crystal; space group; theory; mean surface energy of the equilibrium shape, from slabs that a learned potential relaxed and DFT didn't [J/m²]; share of the equilibrium shape on its main form of face, from slabs that a learned potential relaxed and DFT didn't [%]; flatness of the equilibrium shape, from slabs that a learned potential relaxed and DFT didn't; elongation of the equilibrium shape, from slabs that a learned potential relaxed and DFT didn't; sphericity of the equilibrium shape, from slabs that a learned potential relaxed and DFT didn't
ordered CdTe₀.₂₅S₀.₇₅; P4̄3m, No. 215; a learned potential, on slabs that it relaxed and DFT didn't; 0.48; 96; 1; 1; 0.92